Q: What does r²SCAN give for In5Rh6Nb (Cmmm)?
A: The distance to the convex hull is 12 meV/atom, the atomisation energy per atom is 4.77 eV per atom, the total density of states (TDOS) at EF is 0.38 per eV per atom, the Sommerfeld constant without mass enhancement is 10.8 mJ/(mol K²) and the density is 10.83 g/cm3.

Q: What does r2SCAN+rVV10 give for Ba2AuInTe5 (Cmc21)?
A: The distance to the convex hull is 108 meV/atom, the atomisation energy per atom is 3.60 eV per atom, the total density of states (TDOS) at EF is 0.19 per eV per atom, the Sommerfeld constant without mass enhancement is 3.96 mJ/(mol K²), the density is 6.37 g/cm3 and the heat of formation with spin-orbit effects included is -0.983 eV per atom.

Task: estimate the r²SCAN result for Al6Ga2Rh (P-62m).
Answer: distance to the convex hull 54 meV/atom, atomisation energy per atom 3.89 eV per atom, total density of states (TDOS) at EF 0.23 per eV per atom, Sommerfeld constant without mass enhancement 4.86 mJ/(mol K²) and density 4.60 g/cm3

Task: estimate the r²SCAN result for Zr4V3Mn5 (Amm2).
Answer: distance to the convex hull 19 meV/atom, atomisation energy per atom 4.55 eV per atom, total density of states (TDOS) at EF 0.69 per eV per atom, Sommerfeld constant without mass enhancement 19.6 mJ/(mol K²) and density 6.65 g/cm3

Q: What does r²SCAN give for GaHf4Si3 (Pmm2)?
A: The distance to the convex hull is 2 meV/atom, the atomisation energy per atom is 6.09 eV per atom, the total density of states (TDOS) at EF is 0.36 per eV per atom, the Sommerfeld constant without mass enhancement is 6.72 mJ/(mol K²), the density is 10.45 g/cm3 and the heat of formation with spin-orbit effects included is -0.807 eV per atom.

Q: What does r²SCAN give for Ga2Ca3Sr (Pmc21)?
A: The distance to the convex hull is 33 meV/atom, the atomisation energy per atom is 2.65 eV per atom, the total density of states (TDOS) at EF is 0.77 per eV per atom, the Sommerfeld constant without mass enhancement is 10.92 mJ/(mol K²) and the density is 3.11 g/cm3.

Task: estimate the r²SCAN result for Ni4CaP3 (P4/mmm).
Answer: distance to the convex hull 26 meV/atom, atomisation energy per atom 4.61 eV per atom, total density of states (TDOS) at EF 0.59 per eV per atom, Sommerfeld constant without mass enhancement 11.04 mJ/(mol K²) and density 5.80 g/cm3

Q: What does r²SCAN give for AgCo2Sc3 (P4/mmm)?
A: The distance to the convex hull is 0.0 meV/atom, the atomisation energy per atom is 4.38 eV per atom, the total density of states (TDOS) at EF is 0.41 per eV per atom, the Sommerfeld constant without mass enhancement is 5.82 mJ/(mol K²) and the density is 5.85 g/cm3.